Simulation summary

At the SevenNet-l3i5 (machine-learned potential) level, ordered Sn0.4375Ge0.375Si0.1875 [Pm, #6] shows a ΔHf of 0.06 eV/atom.
According to DFT-r2SCAN, Nb4MoC5 [R-3m] has a ΔHf of -0.48 eV/atom.